Computed values

MgZn2-type ScOs<sub>2</sub> by r²SCANh => volume of the conventional unit cell (12 atoms) 197.0 Å³
Pd<sub>3</sub>PtCu<sub>6</sub> [P2<sub>1</sub>/m] by r2SCAN => unit cell volume 259.0 Å³, number of atoms in the cell 20, volume per atom 12.95 Å³
BaSiO3 [P212121] by PET-OMAD-S (machine-learned potential) => conventional cell volume (20 atoms) 318.1 Å³
CsCuSnS3 [I-4m2] by r²SCAN+rVV10 => unit cell volume 1226 Å³, number of atoms in the cell 48
Gd<sub>2</sub>C [R-3m] by vdW-DF-cx+U => conventional cell volume (hexagonal axes, 9 atoms) 206.6 Å³
Li6Si2O7 [P-421m] by HSE06 => unit-cell volume (Z = 2) 286.8 Å³, volume per atom 9.560 Å³
AuGa<sub>2</sub> [Fm-3m] by r2SCAN => unit cell volume (12 atoms) 227.2 Å³
Ba2In4GaAl3 [P-4m2] by r2SCAN => unit cell volume 266.7 Å³, number of formula units Z 1
Ni<sub>8</sub>Ga [I4/mmm] by r²SCAN+rVV10 => conventional cell volume (Z = 2) 191.6 Å³
SnSi<sub>7</sub>C<sub>8</sub> [P3m1] by GFN1-xTB (tight binding) => volume of the unit cell 184.4 Å³, number of formula units Z 1
Ca<sub>3</sub>Sn<sub>13</sub> [Amm2] by r2SCAN => unit cell volume 880.0 Å³, number of atoms in the cell 32
SrInAlTe<sub>4</sub> [P4/nbm] by PBEsol => conventional cell volume 473.2 Å³, number of atoms in the cell 14, volume per atom 33.80 Å³